crystal & space group & functional & elastic shear modulus [GPa] & Young's modulus (Y) [GPa] & Poisson ratio & crystallographic density D$_{x}$ [g/cm3] & bulk modulus −V(∂P/∂V) [GPa] & universal anisotropy factor A$_{U}$ \\
\hline
Mg4AuIn3 & P4/mmm & r²SCAN & 12.8 & 35.4 & 0.39 & 6.17 & 52.4 & 3.2 \\
Sr2Ag2ZrS5 & C2/m & r²SCAN & 30.6 & 79.7 & 0.30 & 4.73 & 66.8 & 0.38 \\
B$_{4}$Ga$_{3}$O$_{12}$Sn & R32, no. 155 & r²SCAN & 79.0 & 208 & 0.32 & 4.88 & 181 & 0.69 \\
Ba2Pd2SbAs & P-6m2 & r2SCAN+rVV10 & 24.5 & 64.9 & 0.33 & 6.80 & 59.2 & 0.49 \\